DFT results

- monoclinic Mg4Se6Sn [#9], N substitutional on Se (N_{Se}), site 4a at 0.34 0.22 0.54: r2SCAN+rVV10 with HSE06 band edges number of unpaired electrons in the +1 charge state 0.00, number of unpaired electrons in the 0 charge state 1, number of unpaired electrons in the -1 charge state 0.00
- tetragonal AsOSbSr4 [#107], Sb vacancy (V_{Sb}): r2SCAN+rVV10 with HSE06 band edges number of unpaired electrons in the +2 charge state 1, number of unpaired electrons in the +1 charge state 0.00
- orthorhombic AgCl2Cs, Cd substitutional on Ag (Cd_{Ag}): r2SCAN+rVV10 with HSE06 band edges number of unpaired electrons in the +1 charge state 0.00, number of unpaired electrons in the 0 charge state 1, number of unpaired electrons in the -1 charge state 0.00
- cubic Cd7MgTe8 [#216], Cd vacancy (V_{Cd}), site 4b at 0.5 0.5 0.5: r2SCAN+rVV10 with HSE06 band edges (remark: further charges may be stable) number of unpaired electrons in the +2 charge state 0.00, number of unpaired electrons in the -1 charge state 1, number of unpaired electrons in the -2 charge state 0.00
- hexagonal Al2O4Sr [#173], La substitutional on Sr (La_{Sr}), site 2a at 0 0 0: r2SCAN with HSE06 band edges (remark: further charges may be stable) number of unpaired electrons in the +1 charge state 0.00, number of unpaired electrons in the 0 charge state 1
- orthorhombic BeKO4P [#33], Ba substitutional on K (Ba_{K}): r2SCAN with HSE06 band edges (remark: further charges may be stable) number of unpaired electrons in the +1 charge state 0.00, number of unpaired electrons in the 0 charge state 1
- pyrochlore O7Sc2Si2, Cl substitutional on O (Cl_{O}), site 48f at 0.43 0.12 0.12: r2SCAN with HSE06 band edges (remark: further charges may be stable) number of unpaired electrons in the +1 charge state 0.00, number of unpaired electrons in the 0 charge state 1
- monoclinic Mg2O8Pt3 [#12], Pt on the Mg site (Pt_{Mg}): r2SCAN with HSE06 band edges number of unpaired electrons in the +2 charge state 0.00, number of unpaired electrons in the +1 charge state 1, number of unpaired electrons in the 0 charge state 0.00, number of unpaired electrons in the -2 charge state 0.00, number of unpaired electrons in the -3 charge state 1, number of unpaired electrons in the -4 charge state 0.00
- tetragonal Al2MgN4Si [#121], Al on the Si site (Al_{Si}): r2SCAN with HSE06 band edges (remark: further charges may be stable) number of unpaired electrons in the 0 charge state 1, number of unpaired electrons in the -1 charge state 0.00
- monoclinic BaO3Te [#11], La substitutional on Ba (La_{Ba}): r2SCAN with HSE06 band edges number of unpaired electrons in the +1 charge state 0.00, number of unpaired electrons in the 0 charge state 1, number of unpaired electrons in the -1 charge state 0.00
- o-N4Zr3, Si substitutional on N (Si_{N}), site 4c at 0.01 0.25 0.77: r2SCAN with HSE06 band edges (remark: further charges may be stable) number of unpaired electrons in the +3 charge state 0.00, number of unpaired electrons in the +1 charge state 0.00, number of unpaired electrons in the 0 charge state 1
- orthorhombic In2Se4Sr [#70], Sr vacancy (V_{Sr}), site 8b at 0.12 0.12 0.62: r2SCAN+rVV10 with HSE06 band edges number of unpaired electrons in the +2 charge state 0.00, number of unpaired electrons in the 0 charge state 0.00, number of unpaired electrons in the -1 charge state 1, number of unpaired electrons in the -2 charge state 0.00
- monoclinic O9Pb3Ti2Zr [#8], Zr vacancy (V_{Zr}): r2SCAN with HSE06 band edges number of unpaired electrons in the +1 charge state 1, number of unpaired electrons in the 0 charge state 2, number of unpaired electrons in the -4 charge state 0.00
- rhombohedral GaInO4Zn [#160], Re substitutional on Zn (Re_{Zn}): r2SCAN with HSE06 band edges (remark: further charges may be stable) number of unpaired electrons in the +5 charge state 0.00, number of unpaired electrons in the +4 charge state 1, number of unpaired electrons in the +3 charge state 2, number of unpaired electrons in the +2 charge state 1
- orthorhombic GeO4Ti [#65], Ti vacancy (V_{Ti}): r2SCAN with HSE06 band edges number of unpaired electrons in the +1 charge state 1, number of unpaired electrons in the 0 charge state 0.00, number of unpaired electrons in the -4 charge state 0.00
- LiTa3O8 [C2/c], interstitial O: r2SCAN with HSE06 band edges number of unpaired electrons in the +3 charge state 1, number of unpaired electrons in the +2 charge state 0.00, number of unpaired electrons in the +1 charge state 1, number of unpaired electrons in the 0 charge state 0.00, number of unpaired electrons in the -2 charge state 0.00